Q: What does r2SCAN + spin-orbit coupling give for electrons in Ca6Si2NF (Fm-3m) (remark: The undoped crystal's own electrons and holes change the coefficient by 10 μV/K or more up to 10¹⁸ per cm³ at 600 K and up to 10¹⁹ at 900 K, and the second set's often at heavier doping and lower temperature too. Those values, of which some even have their sign reversed, hang on the gap, and on giving electrons and holes the same relaxation time. r2SCAN usually makes a gap too narrow. HSE06 gives these bands a gap of 0.66 eV)?
A: The Seebeck coefficient at 900 K (doping 1e+18 per cm³) is 17 μV/K, the Seebeck coefficient at 900 K (doping 1e+19 per cm³) is -204 μV/K, the Seebeck coefficient at 900 K (doping 1e+20 per cm³) is -157 μV/K and the Seebeck coefficient at 900 K (doping 1e+21 per cm³) is -60 μV/K.

Task: estimate the DFT-r2SCAN result for InSbO4 (P21/c).
Answer: electron mass (at 28° from the normal to the ab plane) 0.21 m_e, electron mass (at 28° from a) 0.26 m_e and electron mass (along b) 0.27 m_e

Task: estimate the r2SCAN+rVV10 result for Cl substituting for S in KN2O2SF5 (P21/m) (1 in 4) (remark: doubtful: it includes the strain energy of another functional's geometry).
Answer: substitution energy 8.10 eV

Q: What does DFT-r2SCAN give for the Zn-Ga compound Zn4Ga (C2/m)?
A: The states at the Fermi level per eV per atom of its element (Zn 3d) is 0.007, the states at the Fermi level per eV per atom of its element (Ga 4s) is 0.045 and the states at the Fermi level per eV per atom of its element (Ga 4p) is 0.39.

Task: estimate the DFT-r2SCAN result for the Ba-Pd-Ga-Al compound BaPd2Ga2Al (Cmcm).
Answer: field gradient Vzz (Ba) -11.3 ×10²¹ V/m², field gradient's asymmetry (Ba) 0.53, quadrupole coupling size (Ba) 64.5 MHz, highest NQR line (Ba) 33.8 MHz, field gradient Vzz (Pd) -5.03 ×10²¹ V/m² and field gradient's asymmetry (Pd) 0.09

Q: What does DFT-r2SCAN give for the Sc-Mg-Ni compound Sc12MgNi6 (Im-3)?
A: The mean ε2 of the transitions between bands from 800 to 2500 nm is 43.3, the mean absorption of a small sphere in water from 700 to 1350 nm is 5.3 μm² per μm³ and the mean absorption of a small sphere in water from 400 to 700 nm is 19.3 μm² per μm³.

Task: estimate the DFT-PBEsol result for Sr2AuP (strontium gold phosphide) (R-3m).
Answer: lowest optical phonon at the zone centre (negative if imaginary) 66.55 cm⁻¹

Q: What does r2SCAN + spin-orbit coupling give for holes in Na2SrMg(PO4)2 (C2/c) (remark: The holes are so heavy that they may hop rather than move in bands, which the calculation assumes)?
A: The Seebeck coefficient at 600 K (doping 1e+18 per cm³) is 828 μV/K, the Seebeck coefficient at 600 K (doping 1e+19 per cm³) is 629 μV/K, the Seebeck coefficient at 600 K (doping 1e+20 per cm³) is 431 μV/K and the Seebeck coefficient at 600 K (doping 1e+21 per cm³) is 235 μV/K.

Task: estimate the r2SCAN+rVV10 result for TaB(001) [Cmcm]/PbS(100) [Fm-3m] (remark: this method failed a lab check: work of separation).
Answer: work of separation 2.01 J/m²

Q: What does DFT-r2SCAN give for a neutral vacant Ga site in Ca3Ga2N4 (calcium gallium nitride) (C2/c) (Ga-rich)?
A: The unrelaxed formation energy is 6.36 eV and the change of net moment is 1 μB.

Q: What does r2SCAN+D3(BJ)-ATM give for ilmenite-type ZnTiO3 (R-3) ((0001) plane strained biaxially by +2.4%)?
A: The energy relative to the unstrained cell is 15.44 meV/atom and the mean in-plane stress, positive in tension is 9.887 GPa.

Task: estimate the DFT-r2SCAN result for the Sc-Mg-Pt compound Sc2MgPt (P4/mmm).
Answer: width of hyperbolic range 0.00 eV and mean interband ε2 from 800 to 2500 nm 32

Task: estimate the DFT-HSE06 result for NaIrO2 (sodium iridium oxide) (R-3m).
Answer: theoretical band gap 3.21 eV

Q: What does DFT-PBEsol give for the Hf-Zn compound Hf5Zn3 (P4/mmm) ((001) plane strained biaxially by -2%)?
A: The volume is 18.4 Å³ per atom.

Q: What does SOGGA11 give for the Ti-Cu-Al compound TiCu6Al6 (C2/m)?
A: The density of states within about 0.4 eV of the Fermi level is 0.329 states/eV per atom.

Q: What does DFT-r2SCAN give for rock-salt EuO?
A: The shear modulus is 65.6 GPa, the Young's modulus is 163 GPa, the Poisson ratio is 0.24, the density is 8.68 g/cm³, the hydrostatic bulk modulus is 105 GPa and the universal anisotropy index is 0.22.
In the lab, EuO (Fm-3m) shows a density of 8.2 g/cm³ and a bulk modulus of 92 GPa.

Task: estimate the vdW-DF2 result for LaAuCdAs2 (lanthanum gold cadmium arsenide) (P3m1).
Answer: lowest optical phonon at the zone centre (negative if imaginary) 39.10 cm⁻¹

Q: What does DFT-r2SCAN give for Ba2Pd6AgGe (barium palladium silver germanide) (C2/m)?
A: The reflectance (450 nm) is 51 %, the reflectance (550 nm) is 51 %, the reflectance (633 nm) is 51 % and the reflectance (650 nm) is 51 %.

Q: What does DFT-r2SCAN give for DyAl3(BO3)4 (R32)?
A: The powder d is 1.25 pm/V, the largest d with pump and harmonic polarised alike is 1.81 pm/V and the Miller ratio is 0.138 pm/V.

Q: What does r2SCAN+rVV10 give for ScSbS3 (P21/m) (at T = 300 K)?
A: The median speed (heat carriers along the worst direction) is 1.4 km/s and the median lifetime (heat carriers along the worst direction) is 87 ps.

Task: estimate the r2SCAN+rVV10 result for Tl6SI2Cl2 (C2/m).
Answer: energy above hull 52 meV/atom, cohesive energy 2.84 eV/atom, density 7.15 g/cm³ and formation energy with spin-orbit coupling -0.696 eV/atom

Q: What does DFT-r2SCAN give for PbZrO3 (lead zirconium oxide) (I4/mcm)?
A: The energy of formation is -2.69 eV per atom.

Task: estimate the r2SCAN+rVV10 result for K2NaAlP2 (potassium sodium aluminum phosphide) (Ibam) (at T = 300 K).
Answer: frequency below which heat is carried (50%) 55 cm-1 and frequency below which heat is carried (90%) 176 cm-1

Q: What does DFT-PBEsol give for AlVO4 (aluminum vanadium oxide) (F-43m) ((001) plane strained biaxially by -2%)?
A: The lowest optical phonon at the zone centre (negative if imaginary) is -64.57 cm⁻¹.

Q: What does DFT-PBEsol give for Zn2Ge2Bi3As (C2)?
A: The volume is 28.7 Å³ per atom.

Task: estimate the HSE06+D3 result for Li4Be2P2Se (P-3m1).
Answer: theoretical least direct gap 3.50 eV, theoretical band gap with spin-orbit coupling 1.90 eV, density 2.56 g/cm³ and energy above competing phases 73 meV/atom

Q: What does r2SCAN+U give for Zn3CoO4 (zinc cobalt oxide) (Pmn21) (at T = 300 K)?
A: The lattice thermal conductivity is 41 W/(m K), the isotopically pure lattice thermal conductivity is 44 W/(m K), the lattice thermal conductivity in 100 nm grains is 19 W/(m K), the lattice thermal diffusivity is 15 mm²/s, the isochoric heat capacity is 2.79 MJ/(m³ K) and the heat capacity weighted anharmonic linewidth percent of frequency is 0.73.

Q: What does r2SCAN+rVV10 give for a (100)-oriented surface of SrSnP (strontium tin phosphide) (P4/nmm) (outermost layer half a layer of SrSnP, subsurface SrSnP)?
A: The work function is 3.53 eV.

Q: What does PET-OMat-S (machine-learned potential) give for LaPtPb2Si (I4mm)?
A: The shear modulus (Hill average) is 18.28 GPa, the Young's modulus (Hill average) is 50.49 GPa, the elastic constant C11 is 91.62 GPa, the elastic constant C12 is 56.84 GPa, the elastic constant C13 is 61.98 GPa and the elastic constant C33 is 89.59 GPa.

Task: estimate the r2SCAN+U shifted to the HSE06 gap result for Sr6CaMn4O13 (strontium calcium manganese oxide) (P21).
Answer: refractive index at long wavelengths 2.00, electronic permittivity 4.01, refractive index at 589 nm 2.06, birefringence at long wavelengths 0.103, birefringence at 589 nm 0.109 and Abbe number 23

Task: estimate the BEEF-vdW result for Bi3O4Br (P4/mmm).
Answer: theoretical band gap 1.11 eV

Q: What does DFT-r2SCAN give for Sr3Ag2Sn3 (Cmcm)?
A: The states at Fermi level with spin-orbit coupling is 0.44 per eV per atom.